Crystal, Space group, Case, Method, Remark, Result
Ca3SeS2, P-3m1, -, r2SCAN + spin-orbit coupling, -, spin-orbit split-off energy 0.25 eV; valence-band spin splitting 0.00 meV; valence-band spin-splitting constant 0.00 eV Å; conduction-band spin splitting 0.00 meV; spin-splitting parameter α of the conduction band 0.00 eV Å
"crystalline PtRh/a-Al2O3 gate stack, with 7 O/nm² at the interface", -, -, r2SCAN with HSE06 band edges, a learned potential made the glass; doubtful, p-type barrier height 1.828 eV
C40 HfSn2, -, -, r2SCAN, -, ρa(300 K) 19 μΩ·cm; electrical resistivity along the c axis at 300 K 21 μΩ·cm
Zr5Cr, P4/mmm, -, r2SCAN, -, lowest zone-center optical phonon frequency (negative if imaginary) 66.64 1/cm
BaSbTe3, P212121, -, HSEsol, -, formation energy from the elements -0.90 eV atom⁻¹
GaAl3As3Sb, Amm2, -, MACE-MPA-0 (machine-learned potential), -, formation energy from the elements -0.35 eV atom⁻¹
ZnTiN2, Pna21, at 600 K, r2SCAN, -, κL 11 W/(m·K); κL (isotopically pure) 11 W/(m·K); κ_lat (grain size 100 nm) 6.1 W/(m·K); phonon thermal diffusivity 3.5 mm²/s; isochoric heat capacity Cv 3.17 MJ/(m³ K); Cv-weighted anharmonic phonon linewidth as % of frequency 2.7
RbNa2Bi, Cmcm, -, PBEsol, without LO-TO splitting, maximum zone-center phonon frequency (no LO-TO splitting) 178 1/cm
KSr2NpCl8, P2/m, -, r2SCAN+U, -, K 3p PDOS per atom integrated over occupied states 6.0; K 3p-band center vs. VBM (occupied states) -12.65 eV; Np 6d PDOS per atom integrated over occupied states 1.6; Np 5f PDOS per atom integrated over occupied states 4.2; Np 5f-band center vs. VBM (occupied states) -0.28 eV; Cl 3p PDOS per atom integrated over occupied states 5.6
Mo2TiVO8, Cmmm, -, PET-OMat-S (machine-learned potential), not the ground state; doubtful: it relaxed to a cell whose proportions differ from the given one's by over 8%; without LO-TO splitting, maximum zone-center phonon frequency (no LO-TO splitting) 809 1/cm
K4LaPu3O12, C2/m, -, r2SCAN+U, -, average QTAIM atomic volume of K 18.7 Å³; average QTAIM atomic volume of La 18.2 Å³; average QTAIM atomic volume of Pu 14.2 Å³; average QTAIM atomic volume of O 15.5 Å³
SrZnGa2S5, Pna21, -, r2SCAN, -, formation energy from the elements -1.21 eV atom⁻¹